r2SCAN + SOC predicts that free holes in SrZnBi₂ [I4/mmm] (remark: The undoped crystal's own electrons and holes change the coefficient by 10 μV/K or more up to 10²⁰ per cm³ at 300 K, up to 10²¹ at 600 K and up to 10²¹ at 900 K, and the second set's often at heavier doping and lower temperature too. Those values, of which some even have their sign reversed, hang on the overlap, and on giving electrons and holes the same relaxation time. r2SCAN can close a real gap. HSE06 gives these bands no gap) has a highest power factor over relaxation time (300 K) of 16 ×10¹⁰ W/(m K² s), a highest power factor over relaxation time (600 K) of 16 ×10¹⁰ W/(m K² s) and a highest power factor over relaxation time (900 K) of 2.8 ×10¹⁰ W/(m K² s).

r2SCAN meta-GGA gives Sr₂Pt₃AuGe₄ [P-4m2] a calculated band gap with spin-orbit coupling of 0.00 eV.

r2SCAN+U shifted to the HSE06 gap gives Ca₂FeAl₂Si₃O₁₂(OH) [P2₁/m] an onset of direct absorption at 1 per μm of 3.99 eV, a calculated onset above band gap of 0.25 eV, an onset of direct absorption at 10 per μm of 4.98 eV, a direct absorption at 589 nm of 0.00 per μm and an efficiency of an ideal solar cell 0.5 μm thick by direct absorption of 0.1 %.

r2SCAN meta-GGA gives Ba₂PtZn₆Al [R-3m] a plasma frequency of 2.87 eV, a rms Fermi velocity of 4.26 ×10⁵ m/s, a resistivity times mean free path of 26.9 ×10⁻¹⁶ Ω m², a lowest plasma frequency of 2.84 eV, a highest plasma frequency of 2.92 eV and a resistivity times mean free path along best axis of 26.8 ×10⁻¹⁶ Ω m².

r2SCAN meta-GGA gives MoSnO₄ [P2₁3] a lowest optical phonon at the zone centre (negative if imaginary) of 52.46 cm⁻¹.

HSE06 + SOC predicts that free holes in ordered Cd₀.₇₅Zn₀.₂₅O [P-43m] has a Seebeck coefficient at 300 K (doping 1e+18 per cm³) of 686 μV/K, a Seebeck coefficient at 300 K (doping 1e+19 per cm³) of 488 μV/K, a Seebeck coefficient at 300 K (doping 1e+20 per cm³) of 293 μV/K and a Seebeck coefficient at 300 K (doping 1e+21 per cm³) of 116 μV/K.

r2SCAN meta-GGA predicts that OsBe3 [I4/mmm] has a cohesive energy with spin-orbit coupling of 5.11 eV/atom.

In the lab, AgHgAsS3 (Cc) shows a density of 6.11 g/cm³ (laffittite). r2SCAN meta-GGA gives AgHgAsS3 [Cc] an energy above hull of 4 meV/atom, a cohesive energy of 2.70 eV/atom, a density of 5.85 g/cm³ and a formation energy with spin-orbit coupling of -0.196 eV/atom.

r2SCAN+U predicts that Mn₅Ti₃Ge₂O₂₀ [P2/c] has an energy of formation of -2.26 eV/atom.

r2SCAN meta-GGA gives TaRh₂ [Cmmm] an elastic constant (C44) of 62.3 GPa, an elastic constant (C55) of 161 GPa and an elastic constant (C66) of 173 GPa.

r2SCAN meta-GGA gives Ta6S [C2/c] (at 600 K) a cubic forces at classical thermal displacements percent of harmonic of 17, a four phonon percent of heat carrying phonons scattering of 6 and a tunnelling percent of conductivity of 7.

HSE06 + SOC predicts that holes in Tl3SbS3 [R3m] has a Seebeck coefficient at 600 K (doping 1e+18 per cm³) of 635 μV/K, a Seebeck coefficient at 600 K (doping 1e+19 per cm³) of 438 μV/K, a Seebeck coefficient at 600 K (doping 1e+20 per cm³) of 253 μV/K and a Seebeck coefficient at 600 K (doping 1e+21 per cm³) of 122 μV/K.

r2SCAN shifted to the HSE06 gap predicts that MgTeO₄ [P2/c] has a refractive index at long wavelengths of 1.88, an electronic permittivity of 3.53, a refractive index at 589 nm of 1.91, a birefringence at long wavelengths of 0.071, a birefringence at 589 nm of 0.075 and a Abbe number of 34.

r2SCAN+U gives Rb3MnO3 [P21/c] (at 300 K) a cubic forces at classical thermal displacements percent of harmonic of 23, a four phonon percent of heat carrying phonons scattering of 9 and a tunnelling percent of conductivity of 24.

r2SCAN meta-GGA predicts that NbV₃C₂ [Imma] has a calculated band gap of 0.00 eV.

r2SCAN+SOC gives Ti substituting for Ta in Ta2Nb2Ru [I4/mmm] (1 in 10) (remark: doubtful: it includes the strain energy of another functional's geometry) a substitution energy of -0.24 eV.

r2SCAN+rVV10 gives HgMnSe₂ [P3m1] an energy of formation of -0.48 eV/atom.

r2SCAN meta-GGA predicts that the LiNbO3-type magnesium metatitanate (21-31) surface has a surface energy of 1.69 J/m2.

SevenNet-0 (machine-learned potential) predicts that InAlZnO₄ [R3m] has a volume of 11.7 Å³/atom.

r2SCAN meta-GGA gives Y₂MnCoSi₂C [Cm] a net moment of 0.00 μB/atom.

r2SCAN meta-GGA gives ZrIr₆Ga₅ [Cmmm] a mean Bader basin volume (Zr) of 11.3 Å³, a mean Bader basin volume (Ir) of 18.6 Å³ and a mean Bader basin volume (Ga) of 10.4 Å³.

r2SCAN meta-GGA gives CoPtGe₄ [R-3m] a states at the Fermi level of 0.23 per eV per atom.

r2SCAN meta-GGA predicts that Pd5CuSb [P4/mmm] has a colour CIELAB (L*) of 81, a colour CIELAB (a*) of 0.00, a colour CIELAB (b*) of 2 and a colour CIELAB (C*) of 2.

r2SCAN meta-GGA predicts that V₇S₈ [P-1] (for T = 300 K) has a lattice thermal conductivity of 8.8 W/(m K), an isotopically pure lattice thermal conductivity of 8.8 W/(m K), a lattice thermal conductivity in 100 nm grains of 5.3 W/(m K), a lattice thermal diffusivity of 3.9 mm²/s, an isochoric heat capacity of 2.26 MJ/(m³ K) and a heat capacity weighted anharmonic linewidth percent of frequency of 0.83.